Simulation summary

We ran a fit to the RPA's screening (on r²SCAN's bands) on Sc2SeO6 (P212121) and found that its inverse screening length μ is 1.44 Å⁻¹. We ran a fit to the RPA's screening (on r²SCAN's bands) on LiAl3GeSb2 (P3m1, No. 156) and found that its inverse screening length μ is 1.13 Å⁻¹. We ran a fit to the RPA's screening (on r²SCAN's bands) on Mo2Te3Se (P6_3/mmc, No. 194) and found that its inverse screening length μ is 1.30 Å⁻¹. We ran a fit to the RPA's screening (on r²SCAN's bands) on Ca4N2S (Cmcm, No. 63) and found that its inverse screening length μ is 1.29 Å⁻¹. We ran a fit to the RPA's screening (on r²SCAN's bands) on HP3-SiS2 and found that its inverse screening length μ is 1.25 Å⁻¹. We ran a fit to the RPA's screening (on r²SCAN's bands) on sapphire (Al2O3) and found that its inverse screening length μ is 1.52 Å⁻¹. When La2OS2 (P2_1/c, No. 14) is calculated with a fit to the RPA's screening (on r²SCAN's bands), the inverse screening length μ is 1.32 Å⁻¹. We ran a fit to the RPA's screening (on r²SCAN's bands) on TiSnO4 (Cmmm) and found that its inverse screening length μ is 1.43 Å⁻¹.